Calculated properties

tetragonal Pd4As in P-421c, no. 114 / r2SCAN meta-GGA / Drude plasma frequency: 3.41 eV / √⟨v_F²⟩: 3.78 ×10⁵ m/s / resistivity–mean free path product (ρλ): 17.0 ×10⁻¹⁶ Ω m² / min. plasma freq.: 2.38 eV / largest intraband plasma frequency: 3.82 eV / ρλ product along the best axis: 14.0 ×10⁻¹⁶ Ω m²